First-principles data

Task: estimate the DFT (PBEsol) result for rhombohedral C2 Hf1 Ti1 [R3̄m].
Answer: unit cell volume (hexagonal axes) 133.7 Å³ and number of formula units Z 3

Task: estimate the r²SCAN+rVV10 result for rhombohedral ordered In₀.₅Ga₀.₅F₃ [R3̄].
Answer: volume of the conventional unit cell (hexagonal axes, 24 atoms) 298.3 Å³